Computed values

At the r²SCAN level, Ga2 Mo1 Zn1 (I4/mmm, #139) shows a states at the Fermi level of 0.087 per eV per atom.
According to r²SCAN, La1 Ni2 P2 Sr1 (P-3m1, #164) has a states at the Fermi level of 0.33 per eV per atom.
According to r²SCAN, Au5 Mg6 Zn1 (Immm, #71) has a states at the Fermi level of 0.27 per eV per atom.
At the r²SCAN level, Ag1 Mg3 Sc2 (Pmm2, #25) shows a states at the Fermi level of 0.83 per eV per atom.
According to r²SCAN, Ag2 In3 Sn4 (C2/m, #12) has a states at the Fermi level of 0.44 per eV per atom.
At the r²SCAN level, CaPd4In (F-43m) shows a states at the Fermi level of 0.44 per eV per atom.
According to r²SCAN, As1 Ni8 (I4/mmm, #139) has a states at the Fermi level of 0.89 per eV per atom.
At the r²SCAN level, SmCuPb (P63mc) shows a states at the Fermi level of 0.13 per eV per atom.
At the r²SCAN+rVV10 level, Cr1 Hg2 Se6 Ta2 (C2/m, #12) shows a states at the Fermi level of 0.22 per eV per atom.
According to r²SCAN, Co1 Ni3 Ti8 (P4/mmm, #123) has a states at the Fermi level of 0.69 per eV per atom.
According to r²SCAN, Mo1 Ta4 W1 (P4/mmm, #123) has a states at the Fermi level of 0.90 per eV per atom.
At the r²SCAN level, La2RuIn (Cmcm) shows a states at the Fermi level of 0.96 per eV per atom.
At the r²SCAN level, Au1 Pt3 Zn6 (P21/m, #11) shows a states at the Fermi level of 0.27 per eV per atom.
At the r²SCAN level, Pt1 Ru3 V2 (I41/amd, #141) shows a states at the Fermi level of 1.16 per eV per atom.
At the r²SCAN+rVV10 level, La6 Sn1 Te5 (C2/m, #12) shows a states at the Fermi level of 0.53 per eV per atom.
According to r²SCAN, Fe4CoRh (C2/m) has a states at the Fermi level of 0.45 per eV per atom.
According to r²SCAN, Ge1 Hf1 S1 (I4/mmm, #139) has a states at the Fermi level of 0.25 per eV per atom.
At the r²SCAN level, Cu2 S3 Se1 (Pm, #6) shows a states at the Fermi level of 0.44 per eV per atom.
At the r²SCAN level, Bi1 Ca8 Pd2 (C2/m, #12) shows a states at the Fermi level of 0.56 per eV per atom.
According to r²SCAN, Ni3C (P6322) has a states at the Fermi level of 0.59 per eV per atom.
According to r²SCAN, MgZn2In (Amm2) has a states at the Fermi level of 0.27 per eV per atom.
At the r²SCAN+rVV10 level, As2 Ba4 Bi1 (I-42d, #122) shows a states at the Fermi level of 1.09 per eV per atom.
At the r²SCAN level, C1 Nb1 Ti1 (R-3m, #166) shows a states at the Fermi level of 0.54 per eV per atom.
According to r²SCAN, Y2Ga (Pnma) has a states at the Fermi level of 0.68 per eV per atom.
At the r²SCAN level, Au1 Hf2 Rh1 (P4/mmm, #123) shows a states at the Fermi level of 0.77 per eV per atom.
According to r²SCAN, Ta2IrGa3 (P63/mmc) has a states at the Fermi level of 0.42 per eV per atom.
At the r²SCAN level, Au1 Ir3 Si4 Y2 (P-4m2, #115) shows a states at the Fermi level of 0.48 per eV per atom.
According to r²SCAN, As4 Cu4 O2 Y3 (I4/mmm, #139) has a states at the Fermi level of 0.23 per eV per atom.
At the r²SCAN level, Ag1 Ca2 Zn6 (Fm-3m, #225) shows a states at the Fermi level of 0.52 per eV per atom.
According to r²SCAN+rVV10, Ba2 La1 S5 Sn1 (Cmc21, #36) has a states at the Fermi level of 0.055 per eV per atom.
At the r²SCAN level, Co4 Rh3 (I4/mmm, #139) shows a states at the Fermi level of 0.92 per eV per atom.
According to r²SCAN, Au1 Ni1 V3 (I4mm, #107) has a states at the Fermi level of 0.82 per eV per atom.